{"formula": "tetragonal Ti₃MnPd₄", "sg": "P4/mmm, no. 123", "xc": "PET-OMat-S (machine-learned potential)", "unit-cell volume [Å³]": 120.5, "number of atoms in the cell": 8}
{"formula": "rhombohedral SrAu₂Ga", "sg": "R-3m, no. 166", "xc": "mBEEF", "unit-cell volume (hexagonal axes, 12 atoms) [Å³]": 284.3}
{"formula": "orthorhombic barium silicide", "sg": "Pnma, no. 62", "xc": "PBEsol", "unit-cell volume [Å³]": 665.7, "number of atoms in the cell": 24}
{"formula": "orthorhombic Li₃AlSiO₅", "sg": "Pna2₁, no. 33", "xc": "r2SCAN", "unit-cell volume (Z = 4) [Å³]": 394.4}
{"formula": "cubic ordered In₀.₂₅Ga₀.₇₅As", "sg": "P-43m, no. 215", "xc": "PET-OMAD-S+D3(BJ) (machine-learned potential)", "unit-cell volume [Å³]": 186.4, "number of atoms in the cell": 8}
{"formula": "tetragonal nickel monosilicide", "sg": "P4/nmm, no. 129", "xc": "LDA", "unit-cell volume [Å³]": 44.55, "number of atoms in the cell": 4, "volume per atom [Å³]": 11.14}
{"formula": "Nb5Al2C3", "sg": "R-3m", "xc": "PBE", "unit-cell volume (hexagonal axes, Z = 3) [Å³]": 419.1, "volume per atom [Å³]": 13.97}
{"formula": "monoclinic AlGaN₂", "sg": "C2/m, no. 12", "xc": "rev-vdW-DF2", "unit-cell volume [Å³]": 247.8, "number of formula units Z": 4, "volume per atom [Å³]": 15.49}
{"formula": "orthorhombic PdNiPtSi₂", "sg": "Pmc2₁, no. 26", "xc": "PET-OMat-S (machine-learned potential)", "unit-cell volume [Å³]": 135.8, "number of atoms in the cell": 10}
{"formula": "orthorhombic Ni₃Mo₇O₂₀", "sg": "Cmmm, no. 65", "xc": "r²SCAN+U", "unit-cell volume [Å³]": 661.8, "number of formula units Z": 2}
{"formula": "trigonal Ba₂C₂O", "sg": "P-3m1, no. 164", "xc": "r2SCAN", "unit-cell volume [Å³]": 108.7, "number of atoms in the cell": 5}
{"formula": "tetragonal Hg₂SiSe₄", "sg": "I-42m, no. 121", "xc": "r²SCAN+D4", "unit-cell volume (14 atoms) [Å³]": 387.7}